Computed values

Zr$_2$TiS$_3$Cl$_3$ in P$\bar{1}$ was studied in r2SCAN+rVV10, where its T$_{vis}$ (daylight, 10 nm thick film) equals 78 %, its plasmonic figure of merit −ε′/ε″ at 633 nm equals 0.00, its spectral reflectance at 633 nm equals 29 % and its variation of reflectance R with polarisation at 633 nm equals 26 points.